First-principles data

[DFT (r2SCAN)] LaNiSi2 (Cmcm): conventional cell volume (16 atoms) = 287.8 Å³
[optB86b-vdW] WTcSb (F-43m, #216): conventional cell volume = 229.6 Å³, number of atoms in the cell = 12
[CHGNet 0.3.0 (machine-learned potential)] SrCaVO4 (I4mm): conventional cell volume = 183.4 Å³, number of atoms in the cell = 14
[DFT (PBEsol)] V2NiPd5 (I4/mmm): conventional cell volume = 218.4 Å³, number of atoms in the cell = 16
[AM05] Cd2Zn3S3Se2 (R3m, #160): conventional cell volume (hexagonal axes) = 695.1 Å³, number of atoms in the cell = 30
[DFT (r2SCAN)] Sr3In2GeSi (Imm2, #44): conventional cell volume (Z = 2) = 425.7 Å³, volume per atom = 30.41 Å³
[SevenNet-l3i5 (machine-learned potential)] V2CO (Cmcm): conventional cell volume (Z = 4) = 158.0 Å³
[DFT (PBEsol)] Mg3CdO4 (P-43m): conventional cell volume (8 atoms) = 103.2 Å³